Computed values

formula	space group	functional	B0 [GPa]
Ti3Rh4Al8	Fm-3m	DFT (r2SCAN)	160
MnPd4Au3	I4/mmm, tetragonal	DFT (r2SCAN)	162
monoclinic cerium disilicate	-	r²SCAN+U	87
CuNiS2	P3m1, trigonal	r²SCAN+rVV10	102
Ti2V2O7	P1, triclinic	r²SCAN+U	123
AgNbF6	R-3, rhombohedral	r²SCAN+rVV10	20
La3CTe	Pnma, orthorhombic	r²SCAN+rVV10	54
Y2MgAu4Al3	P-4m2	DFT (r2SCAN)	101
TiRu3	P6_3/mmc, hexagonal	MACE-MPA-0 (machine-learned potential)	244
Ba5Ga2Bi	I4/mcm, tetragonal	DFT (r2SCAN)	22
NaSCN·2H2O	C2/c, monoclinic	r²SCAN+rVV10	20
CsAgMgTe2	I-4m2	r²SCAN+rVV10	25